{"formula": "La9Al3O2", "sg": "P-3m1", "xc": "r2SCAN", "resistivity–mean free path product along the worst axis [×10⁻¹⁶ Ω m²]": 25.7}
{"formula": "Sc4SnO", "sg": "C2/c", "xc": "r2SCAN", "resistivity–mean free path product along the worst axis [×10⁻¹⁶ Ω m²]": 116}